| formula | space group | functional | result | expt. |
|---|---|---|---|---|
| monoclinic Mg2Ag7Sn2 | #12 | r²SCAN | E_above_hull 74 meV atom⁻¹; cohesive energy of the solid 2.75 eV/atom; DOS at the Fermi level 0.26 per eV per atom; Sommerfeld constant without mass enhancement 6.8 mJ/(mol K²); mass density 8.04 g/cc; E_form (SOC) -0.021 eV/atom | - |
| rhombohedral scandium (Sc) | #166 | r²SCAN | E_above_hull 21 meV atom⁻¹; cohesive energy of the solid 4.01 eV/atom; DOS at the Fermi level 0.78 per eV per atom; Sommerfeld constant without mass enhancement 1.84 mJ/(mol K²); mass density 2.99 g/cc | Sc (P63/mmc): cohesive energy 90.3 kcal/mol, or 3.92 eV per atom (298 K), Sommerfeld coefficient 10.7 mJ/(mol K²) (low-temperature calorimetry); Sc (hexagonal, P63/mmc): density 2.989 g/cm³ |